Calculated properties

At the PBEsol level, Cu1 In1 Y2 (Fm-3m, No. 225) shows a frequency of the lowest Γ-point optical mode (negative values denote imaginary frequencies) of 41.73 cm^-1, an orientation-averaged linear thermal expansion coefficient αL(300 K) of 16.02 ×10⁻⁶ K⁻¹, a heat capacity at room temperature under constant pressure of 102.36 J/(mol K) and a standard entropy at 298.15 K of 189.64 J/(mol K).